First-principles data

r2SCAN run on SrMgSn (space group P63mc) finished: shear modulus = 28.8 GPa, Young's modulus = 68.2 GPa, Poisson ratio = 0.18, density = 4.28 g/cm³, hydrostatic bulk modulus = 33.3 GPa, universal anisotropy index = 0.98
r2SCAN run on K3Bi2(PO4)3 (space group C2/c) finished: shear modulus = 33.5 GPa, Young's modulus = 83.7 GPa, Poisson ratio = 0.25, density = 4.79 g/cm³, hydrostatic bulk modulus = 52.8 GPa, universal anisotropy index = 0.68